Simulation summary

1. AgPb3Br6Cl2 (space group C2/m): r2SCAN+rVV10 nearest-neighbour Ag–Br distance 2.65 Å, nearest-neighbour Pb–Cl distance 2.88 Å
2. monoclinic KVO$_8$I$_2$ (space group P2$_1$/c): DFT (r2SCAN) nearest-neighbour V–O distance 1.63 Å, nearest-neighbour I–O distance 1.78 Å, nearest-neighbour K–O distance 2.79 Å
3. trigonal Sr$_3$OS$_2$ (space group P$\bar{3}$m1): DFT (r2SCAN) nearest-neighbour Sr–O distance 2.72 Å, nearest-neighbour Sr–S distance 2.96 Å
4. rhombohedral InPd$_8$La$_3$ (space group R3m): DFT (r2SCAN) nearest-neighbour Pd–Pd distance 2.73 Å, nearest-neighbour Pd–In distance 2.95 Å, nearest-neighbour La–Pd distance 3.06 Å
5. cubic SnU$_3$Rb$_4$O$_{12}$ (space group Im$\bar{3}$m): DFT (r2SCAN) nearest-neighbour U–O distance 1.94 Å, nearest-neighbour Sn–O distance 2.42 Å, nearest-neighbour Rb–O distance 3.09 Å
6. tetragonal Ga$_8$Mn$_4$Sc (space group I4/mmm): DFT (r2SCAN) nearest-neighbour Mn–Ga distance 2.54 Å, nearest-neighbour Sc–Ga distance 2.85 Å
7. rhombohedral GaCr (space group R$\bar{3}$m): DFT (r2SCAN) nearest-neighbour Cr–Ga distance 2.58 Å, nearest-neighbour Cr–Cr distance 2.62 Å
8. monoclinic CuLa$_2$GeN (space group P2$_1$/m): DFT (r2SCAN) nearest-neighbour Cu–N distance 1.95 Å, nearest-neighbour La–N distance 2.36 Å, nearest-neighbour Cu–Ge distance 2.44 Å
9. monoclinic C$_{11}$H$_{14}$O$_4$ (space group P2$_1$): r2SCAN+rVV10 nearest-neighbour H–O distance 0.98 Å, nearest-neighbour C–H distance 1.08 Å, nearest-neighbour C–C distance 1.39 Å, nearest-neighbour C–O distance 1.41 Å
10. monoclinic Ag$_2$Sr$_2$Ba$_3$ (space group C2/m): DFT (r2SCAN) nearest-neighbour Sr–Ag distance 3.30 Å, nearest-neighbour Ba–Ag distance 3.47 Å
11. CoIr5 (space group Amm2): DFT (r2SCAN) nearest-neighbour Co–Ir distance 2.64 Å, nearest-neighbour Ir–Ir distance 2.65 Å
12. L10 AuFe: DFT (r2SCAN) nearest-neighbour Fe–Au distance 2.77 Å
13. Sr2Pd4AuGe3 (space group P-4m2): DFT (r2SCAN) nearest-neighbour Pd–Ge distance 2.45 Å, nearest-neighbour Pd–Au distance 2.67 Å, nearest-neighbour Sr–Pd distance 3.29 Å
14. tetragonal Mg$_3$Rb$_4$H$_{10}$ (space group I4/mmm): DFT (r2SCAN) nearest-neighbour Mg–H distance 1.98 Å, nearest-neighbour Rb–H distance 2.90 Å
15. orthorhombic NbSrO$_3$ (space group Cmcm): DFT (r2SCAN) nearest-neighbour Nb–O distance 1.98 Å, nearest-neighbour Sr–O distance 2.43 Å
16. tetragonal Cr$_2$MoGe (space group P4$_2$/mmc): DFT (r2SCAN) nearest-neighbour Cr–Cr distance 2.33 Å, nearest-neighbour Mo–Mo distance 2.45 Å, nearest-neighbour Cr–Ge distance 2.65 Å